When the (11-20) facet of MoLaN3 (R3c) is calculated with DFT-PBEsol, the surface energy σ is 1.27 J m⁻².
We ran DFT-r2SCAN on RhGeTe (Pbca) and found that its formation energy relative to the convex hull is 0.0 meV/atom, its E_coh per atom is 4.38 eV atom⁻¹, its crystallographic density Dx is 8.45 g/cm³ and its E_form (SOC) is -0.512 eV atom⁻¹.
We ran DFT-r2SCAN on V3Se4 (P6_3/m) and found that its N(EF) is 0.23 per eV per atom.
We ran DFT-PBEsol on Fe3Se (Cmcm) and found that its E_form is 0.12 eV atom⁻¹.
We ran r²SCAN+rVV10 on Na3Li2SrNbNiAs4 (Pm) and found that its E_form is -0.66 eV atom⁻¹.
We ran DFT-HSE06 on AlRuSr2O6 (Fm-3m) (+1% biaxial strain in the (001) plane) (remark: not the ground state) and found that its volume is 11.5 Å³/atom.
We ran DFT-r2SCAN on ZnVO3F (P21/m) and found that its elastic modulus c44 is 49.8 GPa, its elastic modulus c55 is 47.4 GPa, its elastic modulus c66 is 26.8 GPa, its elastic modulus c15 is -1.1 GPa, its elastic modulus c25 is -4.2 GPa and its elastic modulus c35 is -40.5 GPa.
When TiSi2C3 (P3m1) is calculated with DFT-HSE06, the theoretical energy gap is 1.97 eV.
When ZnNi2Ti2 (P4/mbm) is calculated with DFT-r2SCAN (remark: metallic, and in good metals electrons carry most of the heat), the ratio of bulk to shear moduli (K/G) is 2.56, the vl is 5.91 km s⁻¹, the transverse speed of sound is 2.99 km s⁻¹, the vm is 3.35 km s⁻¹, the Debye characteristic temperature is 418 K and the theoretical minimum κL is 1.2 W/m-K.
When Cu5Pd6V (Cmmm) is calculated with DFT-r2SCAN (remark: metallic, and in good metals electrons carry most of the heat), the ratio of bulk to shear moduli (K/G) is 3.74, the vl is 4.73 km s⁻¹, the transverse speed of sound is 2.10 km s⁻¹, the vm is 2.37 km s⁻¹, the Debye characteristic temperature is 297 K and the theoretical minimum κL is 0.88 W/m-K.
When Al4V2Ti (I4/mmm) is calculated with DFT-r2SCAN, the N(EF) is 0.38 per eV per atom.
When Al3GaAsSb3 (R3m) (-3% uniaxial strain along [1-100]) is calculated with PET-OMat-S+D3(BJ) (machine-learned potential) (remark: without LO-TO splitting), the highest-frequency Γ mode without LO–TO splitting is 365 cm⁻¹.
When the (001) surface of K2SnBr4 (C2/m) (15.7 Å film) is calculated with HISS, the E_vac − E_CBM is 2.57 eV.
We ran DFT-r2SCAN on Sc2SbAs (R-3m) and found that its magnetization M is 0.00 μB per atom.
We ran DFT-r2SCAN on Ti-N-Zr-Y glass (19 at.% N, 14 at.% Zr and 12 at.% Y, balance Ti) (remark: a learned potential made the glass) and found that its dens. is 4.983 g/cm³ and its formation energy is -0.558 eV atom⁻¹.
When SnCrSeO4 (P-1) is calculated with r²SCAN+U+rVV10, the crystallographic density Dx is 5.47 g/cm³ and the formation energy with respect to competing phases is 54 meV/atom.